Simulation summary

Calculations on MgAu<sub>4</sub>Al<sub>2</sub> [P6<sub>3</sub>/mmc] with DFT (r2SCAN) yield a magnitude of the Al quadrupole coupling constant of 6.60 MHz and a max. NQR freq. (Al) of 1.98 MHz. Calculations on GaGe<sub>2</sub>Si [I-42d] with DFT (r2SCAN) yield a magnitude of the Ge quadrupole coupling constant of 4.49 MHz, a max. NQR freq. (Ge) of 0.748 MHz and a main component V<sub>zz</sub> of the EFG tensor at Si of 0.00 ×10²¹ V/m². With r2SCAN+rVV10, we obtain for TlPbGeCl5 [C2/c] a magnitude of the Ge quadrupole coupling constant of 36.4 MHz and a max. NQR freq. (Ge) of 5.96 MHz. Calculations on BaSrPtGe [R3m] with r2SCAN+rVV10 yield a magnitude of the Sr quadrupole coupling constant of 7.20 MHz and a max. NQR freq. (Sr) of 1.20 MHz. With r2SCAN+U, we obtain for CsHgUBr6 [P-31c] a magnitude of the Br quadrupole coupling constant of 88.8 MHz and a max. NQR freq. (Br) of 45.2 MHz. With r2SCAN+U, we obtain for Cu<sub>6</sub>IrO<sub>8</sub>Cl [Fm-3m] a magnitude of the O quadrupole coupling constant of 3.57 MHz, a max. NQR freq. (O) of 1.06 MHz, a main component V<sub>zz</sub> of the EFG tensor at Cl of -0.092 ×10²¹ V/m², an asymmetry parameter η of the Cl EFG tensor of 0.00, a magnitude of the Cl quadrupole coupling constant of 0.182 MHz and a max. NQR freq. (Cl) of 0.091 MHz. Calculations on Sr<sub>2</sub>GaTaO<sub>6</sub> [C2/m] with DFT (r2SCAN) yield a magnitude of the Ga quadrupole coupling constant of 0.872 MHz, a max. NQR freq. (Ga) of 0.447 MHz, a main component V<sub>zz</sub> of the EFG tensor at Ta of 1.23 ×10²¹ V/m², an asymmetry parameter η of the Ta EFG tensor of 0.46, a magnitude of the Ta quadrupole coupling constant of 94.4 MHz and a max. NQR freq. (Ta) of 19.8 MHz. Calculations on ThRu2GeSi [I4mm] with DFT (r2SCAN) yield a magnitude of the Ru quadrupole coupling constant of 19.8 MHz, a max. NQR freq. (Ru) of 5.46 MHz, a main component V<sub>zz</sub> of the EFG tensor at Ge of 4.12 ×10²¹ V/m², an asymmetry parameter η of the Ge EFG tensor of 0.00, a magnitude of the Ge quadrupole coupling constant of 19.5 MHz and a max. NQR freq. (Ge) of 3.25 MHz. With DFT (r2SCAN), we obtain for Sr<sub>2</sub>ZnInO<sub>5</sub> [Cmc2<sub>1</sub>] a magnitude of the In quadrupole coupling constant of 130 MHz and a max. NQR freq. (In) of 21.3 MHz. With DFT (r2SCAN), we obtain for Ti<sub>5</sub>Ta<sub>2</sub>Al<sub>2</sub> [C2/m] a magnitude of the Al quadrupole coupling constant of 3.41 MHz and a max. NQR freq. (Al) of 1.02 MHz. With r2SCAN+rVV10, we obtain for C6H18ClN3O7S [P31c] a magnitude of the S quadrupole coupling constant of 1.72 MHz, a max. NQR freq. (S) of 0.860 MHz, a main component V<sub>zz</sub> of the EFG tensor at Cl of -0.71 ×10²¹ V/m², an asymmetry parameter η of the Cl EFG tensor of 0.00, a magnitude of the Cl quadrupole coupling constant of 1.40 MHz and a max. NQR freq. (Cl) of 0.700 MHz. With r2SCAN+rVV10, we obtain for CsBaCuBr<sub>4</sub> [P2<sub>1</sub>/m] a magnitude of the Ba quadrupole coupling constant of 43.7 MHz, a max. NQR freq. (Ba) of 24.6 MHz, a main component V<sub>zz</sub> of the EFG tensor at Cu of 1.86 ×10²¹ V/m², an asymmetry parameter η of the Cu EFG tensor of 0.03, a magnitude of the Cu quadrupole coupling constant of 9.92 MHz and a max. NQR freq. (Cu) of 4.96 MHz. Calculations on Cu6In [R-3] with DFT (r2SCAN) yield a magnitude of the In quadrupole coupling constant of 42.7 MHz and a max. NQR freq. (In) of 7.12 MHz. With DFT (r2SCAN), we obtain for LaPt2Al [P63/mmc] a magnitude of the Al quadrupole coupling constant of 11.0 MHz and a max. NQR freq. (Al) of 3.29 MHz. With DFT (r2SCAN), we obtain for Sr<sub>2</sub>PdPt<sub>2</sub> [C2/c] a magnitude of the Pd quadrupole coupling constant of 113 MHz and a max. NQR freq. (Pd) of 33.6 MHz. Calculations on BaIn<sub>2</sub>ThTe<sub>4</sub> [P2/m] with r2SCAN+rVV10 yield a magnitude of the Th quadrupole coupling constant of 1134 MHz and a max. NQR freq. (Th) of 324 MHz.